DFT results

According to G0W0@r2SCAN, monoclinic Ag2O3Te in P21/c has a calculated difference between the direct and fundamental G0W0 band gaps without excitonic effects of 0.21 eV.